B2 scandium monophosphide | mBEEF | cell volume V 35.21 Å³ | number of formula units Z 1 | volume per atom 17.61 Å³
Zr₂InC MAX phase (P6₃/mmc, No. 194) | r2SCAN | cell volume V 147.3 Å³ | number of atoms in the cell 8
Na₄MgCu (I422, No. 97) | PBEsol | cell volume V (12 atoms) 331.4 Å³
BaMg₂Bi₂ (P-3m1, No. 164) | r2SCAN | cell volume V 170.9 Å³ | number of atoms in the cell 5